Simulation summary

When In2 S1 Se1 (R3m, #160) is calculated with PET-MAD-S 1.6+D3(BJ) (machine-learned potential), the unit cell volume (hexagonal axes) is 332.1 Å³ and the number of formula units Z is 3.
We ran PBE+U on Cd1 Eu1 Ge1 Se4 (Ama2, #40) and found that its unit cell volume is 805.8 Å³ and its number of atoms in the cell is 28.